[r²SCAN] Ca24Ru5MoO36 [P-3]: unit-cell volume = 840.2 Å³, number of atoms in the cell = 66, volume per atom = 12.73 Å³
[HSE] Sc2GeS4 [C2/m]: unit-cell volume (Z = 2) = 303.7 Å³
[GGA-PBEsol] Be5Hf [P6/mmm]: unit-cell volume (6 atoms) = 60.06 Å³, volume per atom = 10.01 Å³
[GGA-PBEsol] ZnS [R3m]: unit-cell volume (hexagonal axes) = 461.2 Å³, number of formula units Z = 12
[Hartree-Fock] scandium orthoniobate (ScNbO4) [Pnc2]: unit-cell volume = 141.4 Å³, number of formula units Z = 2, volume per atom = 11.78 Å³
[r²SCAN] Fe5AlSi4 [P4/mmm]: unit-cell volume = 103.6 Å³, number of atoms in the cell = 10
[r²SCAN] Rh2Te2O6(TeO3) [Cc]: unit-cell volume = 723.5 Å³, number of formula units Z = 4, volume per atom = 12.92 Å³
[r²SCAN] Cu2SiSe3 [Cc]: unit-cell volume = 496.1 Å³, number of formula units Z = 4, volume per atom = 20.67 Å³
[vdW-DF2] caesium hydroxide (CsOH) [Cmc2_1]: unit-cell volume (Z = 4) = 246.8 Å³
[r²SCAN] Fe2CoAl [F-43m]: unit-cell volume (16 atoms) = 186.6 Å³, volume per atom = 11.66 Å³
[PET-OMat (a learned potential that was trained on PBE), at its own relaxed structure and not DFT's] Ti5Ge3 [P6_3/mcm]: unit-cell volume = 259.7 Å³, number of atoms in the cell = 16
[rigid-ion Morse (force field)] Ba3ZrTi2O9 [P4mm] (remark: doubtful): unit-cell volume = 203.0 Å³, number of atoms in the cell = 15
[GGA-PBEsol] YScAlN3 [I4mm]: unit-cell volume = 139.8 Å³, number of atoms in the cell = 12
[r²SCAN+D3(BJ)] C6H4Br2O2Se [Pc]: unit-cell volume (30 atoms) = 414.1 Å³
[r²SCAN+rVV10] Pb2(BO3)Br [P321]: unit-cell volume = 142.2 Å³, number of formula units Z = 1
[PET-OMat-S (machine-learned potential)] CsGaBr3 [C2/m]: unit-cell volume = 865.9 Å³, number of atoms in the cell = 20
[GGA-PBE] LaYSc2O6 [P4/mmm]: unit-cell volume (10 atoms) = 132.6 Å³
[r²SCAN+D3(BJ)] Y2Sc4InGaC2 [I4/mmm]: unit-cell volume = 394.4 Å³, number of formula units Z = 2
[WC] ordered ZnS0.2Se0.8 [I-4m2]: unit-cell volume (20 atoms) = 446.8 Å³
[r²SCAN-L] Ti2Ge3C5 [P3m1]: unit-cell volume = 125.2 Å³, number of atoms in the cell = 10
[r²SCAN] LiCrTi2O6 [I4_1/amd]: unit-cell volume = 412.0 Å³, number of atoms in the cell = 40
[r²SCAN] SbGaF6 [R-3]: unit-cell volume (hexagonal axes, Z = 3) = 337.6 Å³
[r²SCAN] LiSrTa2O6(OH) [Ama2]: unit-cell volume = 575.5 Å³, number of formula units Z = 4, volume per atom = 11.99 Å³
[r²SCAN+U] CrMoO4 [C2/m]: unit-cell volume (Z = 4) = 249.6 Å³